Calculated properties

rhombohedral Co3Y2Si (space group R-3m)
functional: r2SCAN meta-GGA
ω_p: 3.17 eV
v_F,rms: 3.78 ×10⁵ m/s
ρλ: 21.0 ×10⁻¹⁶ Ω m²
minimum plasma frequency: 2.72 eV
ω_p,max: 3.92 eV
figure of merit ρλ along the optimal transport axis: 16.4 ×10⁻¹⁶ Ω m²

Ba2ErCu3O7 (space group Pmmm)
functional: r2SCAN meta-GGA
ω_p: 2.19 eV
v_F,rms: 3.55 ×10⁵ m/s
ρλ: 38.6 ×10⁻¹⁶ Ω m²
minimum plasma frequency: 0.64 eV
ω_p,max: 3.26 eV
figure of merit ρλ along the optimal transport axis: 18.7 ×10⁻¹⁶ Ω m²

tetragonal Ag2NdSi2 (space group I4/mmm)
functional: r2SCAN meta-GGA
ω_p: 4.42 eV
v_F,rms: 8.11 ×10⁵ m/s
ρλ: 21.1 ×10⁻¹⁶ Ω m²
minimum plasma frequency: 4.11 eV
ω_p,max: 4.57 eV
figure of merit ρλ along the optimal transport axis: 20.9 ×10⁻¹⁶ Ω m²

La2Te (space group I4/mmm)
functional: r2SCAN+rVV10
ω_p: 3.54 eV
v_F,rms: 4.23 ×10⁵ m/s
ρλ: 18.2 ×10⁻¹⁶ Ω m²
minimum plasma frequency: 2.15 eV
ω_p,max: 4.06 eV
figure of merit ρλ along the optimal transport axis: 14.6 ×10⁻¹⁶ Ω m²